Simulation summary

Formula	Method	Result
hexagonal MoP	DFT-PBE	unit-cell volume (Z = 1) 29.02 Å³
Si-III	WC	conventional cell volume (16 atoms) 289.1 Å³